Task: estimate the r2SCAN result for NaCr2RhO8 (C2/m).
Answer: nearest-neighbour bond length d(Cr–O) 1.59 angstrom, nearest-neighbour bond length d(Rh–O) 1.96 angstrom and nearest-neighbour bond length d(Na–O) 2.40 angstrom

Task: estimate the r2SCAN result for FeCuP6 (C2/m).
Answer: nearest-neighbour bond length d(Fe–P) 2.20 angstrom, nearest-neighbour P–P distance 2.20 angstrom and nearest-neighbour bond length d(Cu–P) 2.31 angstrom